With r²SCAN+rVV10, we obtain for C$_{12}$H$_{10}$I$_{3}$N$_{2}$Sb (P-1) an electron effective mass of 4.90 m0.
Calculations on CoTcO$_{4}$Cl (P-1) with r²SCAN+U+rVV10 yield an electron effective mass of 7.10 m0.